{"compound": "K2InPuCl6", "space_group": "P2_1/c", "method": "r²SCAN+rVV10", "calculated electronic band gap [eV]": 1.13}
{"compound": "Cs2MgPbCl6", "space_group": "Fm-3m", "method": "r²SCAN50", "calculated electronic band gap [eV]": 7.37}
{"compound": "Mg2CrTi3S8", "space_group": "R-3m", "method": "HSE", "calculated electronic band gap [eV]": 1.15}
{"compound": "C18H11BrCl2N2O", "space_group": "P-1", "method": "r²SCAN+rVV10", "calculated electronic band gap [eV]": 2.59}
{"compound": "SiO2", "space_group": "Ia-3", "method": "HSE", "calculated electronic band gap [eV]": 7.76, "expt.": "SiO2 (amorphous, fused silica): band gap = 8.9 eV"}
{"compound": "gamma-SeO2", "method": "B1WC", "calculated electronic band gap [eV]": 4.96}
{"compound": "NiAs-type BaO", "system": "+2.4% uniaxial strain along [1-100]", "method": "HSE", "calculated electronic band gap [eV]": 3.79, "expt.": "unstrained BaO (Fm-3m): band gap = 4.2 eV (single crystal)"}
{"compound": "TiTa3(PO4)6", "space_group": "P1", "method": "HSE", "calculated electronic band gap [eV]": 2.07}
{"compound": "Fr2SiP2", "space_group": "Ibam", "method": "HSE", "calculated electronic band gap [eV]": 1.80}
{"compound": "Rb4PbBr6", "space_group": "R-3c", "method": "HSE", "calculated electronic band gap [eV]": 4.77}
{"compound": "MgZnO2", "space_group": "P4/mmm", "method": "HSE", "calculated electronic band gap [eV]": 3.45, "expt.": "Mg0.5Zn0.5O (alloy): band gap = 4.5 eV (film)"}
{"compound": "MgAu", "space_group": "Pnma", "method": "r²SCAN", "calculated electronic band gap [eV]": 0.00}
{"compound": "Li4CeY3S8", "space_group": "R-3m", "method": "HSE", "calculated electronic band gap [eV]": 2.54}
{"compound": "(110) MnFeGa surface", "space_group": "I4mm", "system": "5.5 Å film", "method": "HSE", "calculated electronic band gap [eV]": 0.00}
{"compound": "C11H14ClNOS", "space_group": "P21", "method": "HSE", "calculated electronic band gap [eV]": 3.50}
{"compound": "C16H14Cl2N2", "space_group": "P-1", "method": "HSE", "calculated electronic band gap [eV]": 4.10}